r²SCAN gives FeSn$_{2}$Y$_{2}$ (C2/m) a volume per atom of 24.2 Å³ per atom.

r²SCAN predicts that SSb$_{2}$Ti$_{6}$ (P-62m) has an elastic modulus c$_{11}$ of 210 GPa, an elastic modulus c$_{12}$ of 103 GPa, an elastic modulus c$_{13}$ of 98.0 GPa, an elastic modulus c$_{33}$ of 171 GPa and an elastic modulus c$_{44}$ of 75.0 GPa.